Calculated properties

[revPBE+D3] Bi2MnTe4 [R-3m, no. 166] (remark: D3 may have made this false): polycrystalline shear modulus G = 25.0 GPa, Young's modulus (isotropic average) = 63.0 GPa, isotropic Poisson's ratio = 0.261, elastic tensor component C11 = 78.2 GPa, elastic tensor component C12 = 23.0 GPa, elastic tensor component C13 = 33.0 GPa
[r2SCAN+U] AgCoPdO4 [Imma, no. 74]: rms vibrational amplitude of Pd in the a direction at 298 K = 0.062 Å, rms displacement u_rms of Pd along [010] at T = 298 K = 0.057 Å, √⟨u_c²⟩ of Pd at 298 K = 0.059 Å, rms vibrational amplitude of O in the a direction at 298 K = 0.074 Å, rms displacement u_rms of O along [010] at T = 298 K = 0.073 Å, √⟨u_c²⟩ of O at 298 K = 0.074 Å
[DFT (r2SCAN)] TaRuBe [P-62m, no. 189], 99Ru Mössbauer spectrum: Ru Mössbauer isomer shift with respect to ruthenium metal = 0.04 mm/s, quadrupole coupling eQV_zz at the Ru site = 0.63 mm/s, Vzz at the Ru nucleus = 8.16 ×10²¹ V/m², ruthenium electric field gradient (EFG) asymmetry parameter = 0.67
[r2SCAN+rVV10] P-6m2 NbN (10-10) deposited on Fm-3m Li2S (111): shortest nearest-neighbor distance across the interface = 2.22 Å, interface dipole barrier = 0.960 eV
[G0W0 from r2SCAN, with spin-orbit coupling where it matters, at 300 K] Cd2GaF7 [Pnma, no. 62], start: r²SCAN, carriers: electrons: conduction-band density of states mass from G₀W₀ = 0.42 m0
[DFT (r2SCAN)] Y6ScS8 [Fm-3m, no. 225]: shear modulus of elasticity = 54.0 GPa, elastic modulus = 134 GPa, negative ratio of transverse to axial strain = 0.24, mass density = 4.19 g/cm^3, modulus of hydrostatic compression = 87.5 GPa, A^U = 1.1
[r2SCAN+rVV10] Ba2MgIn2P4 [C2/m, no. 12]: E above hull = 71 meV per atom, E_coh = 3.70 eV/atom, mass density = 4.71 g/cm^3
[RPA+ on r2SCAN's orbitals] SiC, Be migration by the interstitial mechanism, 3C, charge +2 (remark: this method missed its lab check): energy barrier for migration in three dimensions = 2.62 eV
[r2SCAN+rVV10] a-Se79Ga13In8 (remark: a learned potential made the glass): ρ = 4.65 g/cm^3
[r2SCAN+rVV10] ErSI [Pmmn, no. 59] (remark: 4f levels left out): E above hull = 0.0 meV per atom, mass density = 5.47 g/cm^3, heat of formation with spin-orbit effects included = -2.059 eV/atom; vs lab value: ErSI (hexagonal): density 5.39 g/cm³ (X-ray density)
[r2SCAN with HSE06 band edges] Li4P2S6 [P-3m1, no. 164], S-site Cl, crystallographic site 6i, (x, y, z) = (0.23, 0.77, 0.24): ZPL energy for electron capture by the +1 charge state = 1.94 eV, dFC (electron capture, initial charge state +1) = 1.55 eV, ⟨ħω⟩ (e⁻ capture, initial q = +1) = 32 meV, lower bound on the Huang–Rhys factor S for electron capture in charge state +1 = 48.8, classical NMP barrier (e⁻ capture, initial charge state +1) = 0.02 eV
[DFT (r2SCAN)] a-Ta2O5-TiO2-Lu2O3 (19.8 mol% TiO2 and 9 mol% Lu2O3, balance Ta2O5) (remark: a learned potential made the glass): DC dielectric constant = 21.791